Simulation summary

At the r²SCAN level, the boron–boron complex (B$_{\mathrm{Si}}$–B$_{\mathrm{Si}}$) in zinc blende Si$_{0.5}$Ge$_{0.5}$ (F$\bar{4}$3m) (ordered alloy) (remark: B_Si–B_Si(-2) can rearrange into a lower defect; B_Si(-1) can rearrange into a lower defect) shows a binding energy E$_b$ (B$_{\mathrm{Si}}$′ + B$_{\mathrm{Si}}$′ → (B$_{\mathrm{Si}}$-B$_{\mathrm{Si}}$)′′, positive = bound) of -0.38 eV.
According to r²SCAN, ordered SrMgSi$_{0.5}$Ge$_{0.5}$ (P2$_1$/m) has an atomic volume of 26.0 Å^3/atom.
According to r²SCAN+rVV10, the (110) surface of tetrataenite (NiFe) (film thickness 5.2 Å) (remark: doubtful: it includes the strain energy of another functional's geometry) has a surface energy σ of 2.85 J m-2.
At the PBE0 level, YScO$_3$ (Ibca) shows an enthalpy of formation of -3.71 eV atom⁻¹.